Formula & Symmetry & Method & Rashba parameter at the conduction band minimum (r2SCAN) [eV Å] & Fraction of the CBM spin texture along a single axis (r2SCAN) [%] & Overall single-axis fraction of the CBM spin texture (r2SCAN) [%] & Valence-band-edge valley splitting calculated with r²SCAN [meV] \\
\hline
monoclinic Ca$_4$MgCdSb$_4$ & Cm & r2SCAN with spin-orbit coupling & 0.09 & 98 & 98 & 0.000 \\